Simulation summary

With r²SCAN, we obtain for Cd2Mg6S5Te3 [#156] a unit-cell volume of 432.3 Å³ and a number of formula units Z of 1.
With PET-MAD-S 1.6+D3(BJ) (machine-learned potential), we obtain for BaMgC2O6 [#166] a conventional cell volume (hexagonal axes) of 359.4 Å³, a number of atoms in the cell of 30 and a volume per atom of 11.98 Å³.
With HSE, we obtain for pyrite-type ZnSe2 [Pa-3] a unit-cell volume of 252.0 Å³ and a number of formula units Z of 4.
With TPSS, we obtain for BaCaSn2O6 [#38] a unit cell volume of 278.8 Å³ and a number of atoms in the cell of 20.
With r²SCAN, we obtain for caesium cyanate [#46] a unit cell volume (16 atoms) of 341.6 Å³.
With PET-OMAD-S (machine-learned potential), we obtain for La2Lu2S4TeSe [#5] a cell volume (20 atoms) of 601.0 Å³.
With r²SCAN, we obtain for Ag2NiO2 [C2/m] a volume of the unit cell of 119.4 Å³, a number of atoms in the cell of 10 and a volume per atom of 11.94 Å³.
With r²SCAN, we obtain for Ba3Ga2Ge4 [I41/amd] a conventional cell volume of 1012 Å³ and a number of atoms in the cell of 36.